Computed values

We ran HSE06+SOC on conduction-band electrons in O$_2$SeSr$_2$TeZn$_2$ in P3m1, No. 156 and found that its Seebeck coefficient at 300 K (doping 1e+18 per cm³) is -319 μV/K, its Seebeck coefficient at 300 K (doping 1e+19 per cm³) is -142 μV/K and its Seebeck coefficient at 300 K (doping 1e+20 per cm³) is -42 μV/K.

We ran r2SCAN+SOC on conduction-band electrons in F$_{11}$NaZnZr$_2$ in C2/m, No. 12 (remark: The electrons are so heavy that they may hop rather than move in bands, which the calculation assumes) and found that its Seebeck coefficient at 300 K (doping 1e+18 per cm³) is -785 μV/K, its Seebeck coefficient at 300 K (doping 1e+19 per cm³) is -586 μV/K, its Seebeck coefficient at 300 K (doping 1e+20 per cm³) is -387 μV/K and its Seebeck coefficient at 300 K (doping 1e+21 per cm³) is -183 μV/K.

We ran HSE06+SOC on hole carriers in BaCuTe$_3$Y in Cmcm, No. 63 and found that its Seebeck coefficient at 300 K (doping 1e+18 per cm³) is 364 μV/K, its Seebeck coefficient at 300 K (doping 1e+19 per cm³) is 184 μV/K, its Seebeck coefficient at 300 K (doping 1e+20 per cm³) is 83 μV/K and its Seebeck coefficient at 300 K (doping 1e+21 per cm³) is 21 μV/K.

We ran r2SCAN+SOC on conduction-band electrons in HfO$_7$Si$_2$Sn in C2, No. 5 and found that its Seebeck coefficient at 300 K (doping 1e+18 per cm³) is -540 μV/K, its Seebeck coefficient at 300 K (doping 1e+19 per cm³) is -343 μV/K, its Seebeck coefficient at 300 K (doping 1e+20 per cm³) is -160 μV/K and its Seebeck coefficient at 300 K (doping 1e+21 per cm³) is -46 μV/K.

When hole carriers in chalcopyrite As$_2$CdSn in I$\bar{4}$2d, No. 122 is calculated with HSE06+SOC, the Seebeck coefficient at 300 K (doping 1e+18 per cm³) is 369 μV/K, the Seebeck coefficient at 300 K (doping 1e+19 per cm³) is 204 μV/K, the Seebeck coefficient at 300 K (doping 1e+20 per cm³) is 92 μV/K and the Seebeck coefficient at 300 K (doping 1e+21 per cm³) is 38 μV/K.

We ran r2SCAN+SOC on conduction-band electrons in CuNb$_{13}$O$_{33}$ in C2/m, No. 12 (remark: The undoped crystal's own electrons and holes change the coefficient by 10 μV/K or more up to 10¹⁸ per cm³ at 900 K, and the second set's often at heavier doping and lower temperature too. Those values hang on the gap, and on giving electrons and holes the same relaxation time. r2SCAN usually makes a gap too narrow. HSE06 gives these bands a gap of 1.95 eV) and found that its Seebeck coefficient at 300 K (doping 1e+18 per cm³) is -520 μV/K, its Seebeck coefficient at 300 K (doping 1e+19 per cm³) is -321 μV/K, its Seebeck coefficient at 300 K (doping 1e+20 per cm³) is -121 μV/K and its Seebeck coefficient at 300 K (doping 1e+21 per cm³) is -26 μV/K.

We ran HSE06+SOC on conduction-band electrons in Hf$_7$O$_{16}$Sr$_2$ in R$\bar{3}$, No. 148 and found that its Seebeck coefficient at 300 K (doping 1e+18 per cm³) is -690 μV/K, its Seebeck coefficient at 300 K (doping 1e+19 per cm³) is -491 μV/K, its Seebeck coefficient at 300 K (doping 1e+20 per cm³) is -293 μV/K and its Seebeck coefficient at 300 K (doping 1e+21 per cm³) is -105 μV/K.

We ran HSE06+SOC on conduction-band electrons in As$_4$Sn$_3$ in P$\bar{4}$3m, No. 215 and found that its Seebeck coefficient at 300 K (doping 1e+18 per cm³) is -408 μV/K, its Seebeck coefficient at 300 K (doping 1e+19 per cm³) is -232 μV/K, its Seebeck coefficient at 300 K (doping 1e+20 per cm³) is -93 μV/K and its Seebeck coefficient at 300 K (doping 1e+21 per cm³) is -34 μV/K.

We ran HSE06+SOC on hole carriers in S$_6$Sc$_3$Y in P2$_1$/m, No. 11 and found that its Seebeck coefficient at 300 K (doping 1e+18 per cm³) is 469 μV/K, its Seebeck coefficient at 300 K (doping 1e+19 per cm³) is 274 μV/K and its Seebeck coefficient at 300 K (doping 1e+20 per cm³) is 104 μV/K.

We ran r2SCAN+SOC on conduction-band electrons in perovskite HoO$_3$Sc and found that its Seebeck coefficient at 300 K (doping 1e+18 per cm³) is -703 μV/K, its Seebeck coefficient at 300 K (doping 1e+19 per cm³) is -506 μV/K, its Seebeck coefficient at 300 K (doping 1e+20 per cm³) is -315 μV/K and its Seebeck coefficient at 300 K (doping 1e+21 per cm³) is -163 μV/K.

We ran HSE06+SOC on conduction-band electrons in LiCa$_2$C$_3$H in P4/mbm, No. 127 and found that its Seebeck coefficient at 300 K (doping 1e+18 per cm³) is -570 μV/K, its Seebeck coefficient at 300 K (doping 1e+19 per cm³) is -372 μV/K, its Seebeck coefficient at 300 K (doping 1e+20 per cm³) is -179 μV/K and its Seebeck coefficient at 300 K (doping 1e+21 per cm³) is -49 μV/K.

We ran HSE06+SOC on hole carriers in As$_2$MgO$_8$Zn$_2$ in P2$_1$/c, No. 14 and found that its Seebeck coefficient at 300 K (doping 1e+18 per cm³) is 758 μV/K, its Seebeck coefficient at 300 K (doping 1e+19 per cm³) is 560 μV/K, its Seebeck coefficient at 300 K (doping 1e+20 per cm³) is 362 μV/K and its Seebeck coefficient at 300 K (doping 1e+21 per cm³) is 169 μV/K.

We ran HSE06+SOC on hole carriers in L12 Al$_3$Y in Pm$\bar{3}$m, No. 221 and found that its Seebeck coefficient at 300 K (doping 1e+18 per cm³) is 1 μV/K, its Seebeck coefficient at 300 K (doping 1e+19 per cm³) is 1 μV/K, its Seebeck coefficient at 300 K (doping 1e+20 per cm³) is 1 μV/K and its Seebeck coefficient at 300 K (doping 1e+21 per cm³) is 0 μV/K.

When conduction-band electrons in CdMgSe$_4$Zn$_2$ in I$\bar{4}$2m, No. 121 is calculated with HSE06+SOC, the Seebeck coefficient at 300 K (doping 1e+18 per cm³) is -256 μV/K, the Seebeck coefficient at 300 K (doping 1e+19 per cm³) is -95 μV/K and the Seebeck coefficient at 300 K (doping 1e+20 per cm³) is -25 μV/K.

When hole carriers in AlMoO$_7$V in Pnma, No. 62 is calculated with r2SCAN+SOC, the Seebeck coefficient at 300 K (doping 1e+18 per cm³) is 688 μV/K, the Seebeck coefficient at 300 K (doping 1e+19 per cm³) is 490 μV/K, the Seebeck coefficient at 300 K (doping 1e+20 per cm³) is 293 μV/K and the Seebeck coefficient at 300 K (doping 1e+21 per cm³) is 108 μV/K.

When conduction-band electrons in O$_8$PdS$_2$ in C2/m, No. 12 is calculated with HSE06+SOC, the Seebeck coefficient at 300 K (doping 1e+18 per cm³) is -640 μV/K, the Seebeck coefficient at 300 K (doping 1e+19 per cm³) is -443 μV/K, the Seebeck coefficient at 300 K (doping 1e+20 per cm³) is -251 μV/K and the Seebeck coefficient at 300 K (doping 1e+21 per cm³) is -97 μV/K.

We ran r2SCAN+SOC on conduction-band electrons in AgK$_2$S$_4$Ta in Fddd, No. 70 and found that its Seebeck coefficient at 300 K (doping 1e+18 per cm³) is -645 μV/K, its Seebeck coefficient at 300 K (doping 1e+19 per cm³) is -447 μV/K, its Seebeck coefficient at 300 K (doping 1e+20 per cm³) is -256 μV/K and its Seebeck coefficient at 300 K (doping 1e+21 per cm³) is -96 μV/K.

When holes in LaSc3S6 in P21/m is calculated with r2SCAN+SOC (remark: The undoped crystal's own electrons and holes change the coefficient by 10 μV/K or more up to 10¹⁸ per cm³ at 900 K, and the second set's often at heavier doping and lower temperature too. Those values hang on the gap, and on giving electrons and holes the same relaxation time. r2SCAN usually makes a gap too narrow. HSE06 gives these bands a gap of 1.45 eV), the Seebeck coefficient at 300 K (doping 1e+18 per cm³) is 446 μV/K, the Seebeck coefficient at 300 K (doping 1e+19 per cm³) is 253 μV/K and the Seebeck coefficient at 300 K (doping 1e+20 per cm³) is 93 μV/K.

We ran HSE06+SOC on holes in Ca6Se5S in C2/m and found that its Seebeck coefficient at 300 K (doping 1e+18 per cm³) is 484 μV/K, its Seebeck coefficient at 300 K (doping 1e+19 per cm³) is 288 μV/K, its Seebeck coefficient at 300 K (doping 1e+20 per cm³) is 116 μV/K and its Seebeck coefficient at 300 K (doping 1e+21 per cm³) is 34 μV/K.

We ran r2SCAN+SOC on holes in LiNiH3 in Pm-3m (remark: The undoped crystal's own electrons and holes change the coefficient by 10 μV/K or more up to 10²¹ per cm³ at 300 K, up to 10²¹ at 600 K and up to 10²¹ at 900 K, and the second set's often at heavier doping and lower temperature too. Those values, of which some even have their sign reversed, hang on the overlap, and on giving electrons and holes the same relaxation time. r2SCAN can close a real gap. HSE06 gives these bands no gap) and found that its Seebeck coefficient at 300 K (doping 1e+18 per cm³) is -1 μV/K, its Seebeck coefficient at 300 K (doping 1e+19 per cm³) is -1 μV/K, its Seebeck coefficient at 300 K (doping 1e+20 per cm³) is -1 μV/K and its Seebeck coefficient at 300 K (doping 1e+21 per cm³) is -3 μV/K.

We ran HSE06+SOC on hole carriers in Be$_2$K$_2$Na$_4$O$_5$ in P4$_2$/mnm, No. 136 (remark: The holes are so heavy that they may hop rather than move in bands, which the calculation assumes) and found that its Seebeck coefficient at 300 K (doping 1e+18 per cm³) is 806 μV/K, its Seebeck coefficient at 300 K (doping 1e+19 per cm³) is 607 μV/K, its Seebeck coefficient at 300 K (doping 1e+20 per cm³) is 408 μV/K and its Seebeck coefficient at 300 K (doping 1e+21 per cm³) is 205 μV/K.

When hole carriers in AgSe$_3$SrY in Cmcm, No. 63 is calculated with r2SCAN+SOC, the Seebeck coefficient at 300 K (doping 1e+18 per cm³) is 449 μV/K, the Seebeck coefficient at 300 K (doping 1e+19 per cm³) is 261 μV/K, the Seebeck coefficient at 300 K (doping 1e+20 per cm³) is 124 μV/K and the Seebeck coefficient at 300 K (doping 1e+21 per cm³) is 39 μV/K.

When conduction-band electrons in AuCaSb in P6$_3$mc, No. 186 is calculated with r2SCAN+SOC (remark: The undoped crystal's own electrons and holes change the coefficient by 10 μV/K or more up to 10¹⁹ per cm³ at 300 K, up to 10²⁰ at 600 K and up to 10²⁰ at 900 K, and the second set's often at heavier doping and lower temperature too. Those values, of which some even have their sign reversed, hang on the overlap, and on giving electrons and holes the same relaxation time. r2SCAN can close a real gap), the Seebeck coefficient at 300 K (doping 1e+18 per cm³) is 12 μV/K, the Seebeck coefficient at 300 K (doping 1e+19 per cm³) is 5 μV/K, the Seebeck coefficient at 300 K (doping 1e+20 per cm³) is -40 μV/K and the Seebeck coefficient at 300 K (doping 1e+21 per cm³) is -40 μV/K.

When conduction-band electrons in Hg$_2$Te$_3$Zn in Cc, No. 9 is calculated with r2SCAN+SOC (remark: The undoped crystal's own electrons and holes change the coefficient by 10 μV/K or more up to 10¹⁸ per cm³ at 600 K and up to 10¹⁹ at 900 K, and the second set's often at heavier doping and lower temperature too. Those values hang on the gap, and on giving electrons and holes the same relaxation time. r2SCAN usually makes a gap too narrow. HSE06 gives these bands a gap of 0.38 eV), the Seebeck coefficient at 300 K (doping 1e+18 per cm³) is -65 μV/K and the Seebeck coefficient at 300 K (doping 1e+19 per cm³) is -39 μV/K.

When conduction-band electrons in SSeW in P$\bar{3}$m1, No. 164 is calculated with HSE06+SOC, the Seebeck coefficient at 300 K (doping 1e+18 per cm³) is -565 μV/K, the Seebeck coefficient at 300 K (doping 1e+19 per cm³) is -368 μV/K, the Seebeck coefficient at 300 K (doping 1e+20 per cm³) is -182 μV/K and the Seebeck coefficient at 300 K (doping 1e+21 per cm³) is -62 μV/K.

When conduction-band electrons in F$_7$GeY in P2$_1$, No. 4 is calculated with r2SCAN+SOC, the Seebeck coefficient at 300 K (doping 1e+18 per cm³) is -466 μV/K, the Seebeck coefficient at 300 K (doping 1e+19 per cm³) is -271 μV/K, the Seebeck coefficient at 300 K (doping 1e+20 per cm³) is -105 μV/K and the Seebeck coefficient at 300 K (doping 1e+21 per cm³) is -22 μV/K.

We ran r2SCAN+SOC on conduction-band electrons in BaGa$_2$O$_3$S in Imm2, No. 44 and found that its Seebeck coefficient at 300 K (doping 1e+18 per cm³) is -363 μV/K, its Seebeck coefficient at 300 K (doping 1e+19 per cm³) is -177 μV/K and its Seebeck coefficient at 300 K (doping 1e+20 per cm³) is -52 μV/K.

When electrons in LaAuO in P4/nmm is calculated with HSE06+SOC, the Seebeck coefficient at 300 K (doping 1e+18 per cm³) is -518 μV/K, the Seebeck coefficient at 300 K (doping 1e+19 per cm³) is -322 μV/K, the Seebeck coefficient at 300 K (doping 1e+20 per cm³) is -126 μV/K and the Seebeck coefficient at 300 K (doping 1e+21 per cm³) is -14 μV/K.

We ran r2SCAN+SOC on conduction-band electrons in AlCa$_6$N$_5$ in P6$_3$/mcm, No. 193 (remark: The undoped crystal's own electrons and holes change the coefficient by 10 μV/K or more up to 10¹⁸ per cm³ at 900 K, and the second set's often at heavier doping and lower temperature too. Those values hang on the gap, and on giving electrons and holes the same relaxation time. r2SCAN usually makes a gap too narrow) and found that its Seebeck coefficient at 300 K (doping 1e+18 per cm³) is -373 μV/K, its Seebeck coefficient at 300 K (doping 1e+19 per cm³) is -186 μV/K and its Seebeck coefficient at 300 K (doping 1e+20 per cm³) is -57 μV/K.

We ran HSE06+SOC on conduction-band electrons in ScSe$_2$Tl in R$\bar{3}$m, No. 166 and found that its Seebeck coefficient at 300 K (doping 1e+18 per cm³) is -577 μV/K, its Seebeck coefficient at 300 K (doping 1e+19 per cm³) is -380 μV/K, its Seebeck coefficient at 300 K (doping 1e+20 per cm³) is -192 μV/K and its Seebeck coefficient at 300 K (doping 1e+21 per cm³) is -56 μV/K.

When hole carriers in Hf$_2$Pd$_4$Sb$_4$Zr in I$\bar{4}$2m, No. 121 is calculated with r2SCAN+SOC (remark: The undoped crystal's own electrons and holes change the coefficient by 10 μV/K or more up to 10¹⁹ per cm³ at 900 K, and the second set's often at heavier doping and lower temperature too. Those values hang on the gap, and on giving electrons and holes the same relaxation time. HSE06 gives these bands a gap of 0.93 eV), the Seebeck coefficient at 300 K (doping 1e+18 per cm³) is 582 μV/K, the Seebeck coefficient at 300 K (doping 1e+19 per cm³) is 388 μV/K, the Seebeck coefficient at 300 K (doping 1e+20 per cm³) is 213 μV/K and the Seebeck coefficient at 300 K (doping 1e+21 per cm³) is 70 μV/K.

When electrons in AgVF6 in C2/m is calculated with HSE06+SOC (remark: The electrons are so heavy that they may hop rather than move in bands, which the calculation assumes), the Seebeck coefficient at 300 K (doping 1e+18 per cm³) is -761 μV/K, the Seebeck coefficient at 300 K (doping 1e+19 per cm³) is -563 μV/K, the Seebeck coefficient at 300 K (doping 1e+20 per cm³) is -366 μV/K and the Seebeck coefficient at 300 K (doping 1e+21 per cm³) is -175 μV/K.